| Compound | Space group | Functional | Volume of the unit cell [Å³] | Number of atoms in the cell |
|---|---|---|---|---|
| Ir2AgP2Cl | I4/mmm | PBEsol | 226.3 | 12 |